crystal, space group, theory, volume [Å3/atom]
Ba2In4GaSn3, P-4m2, r²SCAN, 30.6